Computed values

Compound; Symmetry; Functional; Shear modulus [GPa]; Young's modulus E [GPa]; Poisson's ratio ν; Density [g/cm3]; B [GPa]; Ranganathan–Ostoja-Starzewski anisotropy index
YScRhCu; No. 216; r2SCAN meta-GGA; 32.6; 88.7; 0.36; 6.70; 105; 0.08
CaMg5Pd2; No. 71; r2SCAN meta-GGA; 19.8; 52.3; 0.32; 3.55; 48.3; 1.3